Formula & Symmetry & Method & Total magnetic moment [μB per formula unit] \\
\hline
CsBi$_2$F$_7$ & Cmmm, no. 65 & r2SCAN & 0.00 \\